{"compound": "monoclinic InNp2F8", "space_group": "#12", "method": "r2SCAN+U", "conventional cell volume (Z = 2) [Å³]": 350.2, "volume per atom [Å³]": 15.92}
{"compound": "orthorhombic ordered Hg0.75Zn0.25Te", "space_group": "#38", "method": "MACE-MPA-0 (machine-learned potential)", "unit cell volume (16 atoms) [Å³]": 562.5}
{"compound": "rhombohedral Na3N (sodium nitride)", "space_group": "#166", "method": "r2SCAN", "unit cell volume (hexagonal axes, 72 atoms) [Å³]": 2145, "volume per atom [Å³]": 29.79}
{"compound": "rhombohedral Cu2TcI6", "space_group": "#148", "method": "r2SCAN", "unit cell volume (hexagonal axes, Z = 3) [Å³]": 916.4, "volume per atom [Å³]": 33.94}